DFT results

rhombohedral neodymium oxide fluoride by r²SCAN (remark: other calculations of this phase find no net moment) -> total spin moment per formula unit 3.0 μB
rock-salt SeZr by r²SCAN -> magnetic moment per formula unit 0.00 μB
CN2OS2 [C2/c] by r2SCAN+D4 -> magnetic moment per formula unit 0.00 μB
C18CuMg17N36 [C2/m] by r²SCAN -> total magnetic moment 1.00 μB/formula unit
BiPtSe [P213] by PBEsol -> total magnetic moment 0.00 μB per formula unit
Co3GaMg2 [P63/mmc] by r²SCAN -> net moment 4.24 μB/formula unit
AgCo4Cu3 [Cm] by PBEsol (remark: another spin order may be lower) -> net magnetic moment 6.33 μB per formula unit
TiCoIr6 [Fm-3m] by r²SCAN -> total magnetization per formula unit 0.00 μ_B
Ni9Si7Zr8 [Cm] by r²SCAN -> total magnetization per formula unit 0.00 μ_B
TlNi2S2 [I4/mmm] by PBEsol -> net moment per formula unit 0.00 μB
C6GaSiSr2 [P-6m2] by r²SCAN -> total magnetic moment per formula unit 0.00 μB
InO6Sb3 [Ia-3] by r2SCAN+rVV10 -> net magnetic moment 0.00 μB per formula unit
Na2GeS3 [P21/c] by r²SCAN -> magnetic moment 0.00 μB per formula unit
YFeGe2 [Pnma] by r²SCAN -> total spin moment per formula unit 0.00 μB
Pt2Co3 [R-3m] by LDA (VWN) (remark: another spin order may be lower) -> total magnetic moment 5.80 μB/formula unit
Co5Pt4 [I4/mmm] by r²SCAN -> total magnetic moment per formula unit 11.56 μB
AlAuZr [F-43m] by r²SCAN -> magnetic moment 0.00 μB/formula unit
strontium tellurite (SrTeO3) [R3m] by r²SCAN -> magnetic moment 0.00 μB per formula unit
CoNb [Pm-3m] by PBE -> magnetic moment 1.76 μB/formula unit
PdScZn [Cmcm] by r²SCAN -> magnetic moment 0.00 μB/formula unit
Co4Ga2ScTa [P-6m2] by r²SCAN (remark: another spin order may be lower) -> total magnetic moment per formula unit 3.94 μB
ThCr2Si2-type As2LaPd2 by r²SCAN -> magnetic moment 0.00 μB per formula unit
PdSSe [P-1] by vdW-DF3-opt2 -> net magnetic moment 0.00 μB/formula unit
Co3Mn [Pm-3m] by r²SCAN -> total spin moment 8.99 μB per formula unit
AsPZn2 [P212121] by r2SCAN+rVV10 -> total magnetic moment 0.00 μB/formula unit
Al2Co3Ti5 [P4/mmm] by BEEF-vdW (remark: doubtful; another spin order may be lower) -> net moment per formula unit 0.70 μB
Al14Mg5P24Si5 [P1] by PBEsol -> net magnetic moment 0.00 μB/formula unit
Sc3CdN [Pm-3m] by PBE -> total magnetic moment per formula unit 0.00 μB
Gd2B3C2 [Cmmm] by r²SCAN (remark: other calculations of this phase find no net moment) -> magnetic moment per formula unit 14.36 μB
Ba2CuLuO4 [P4/mmm] by r²SCAN -> net magnetic moment 0.00 μB/formula unit
Be7CuInS16Zn7 [R3m] by r²SCAN -> total spin moment 0.00 μB per formula unit
LiNbSSe [Pnma] by r2SCAN+rVV10 -> total spin moment per formula unit 0.00 μB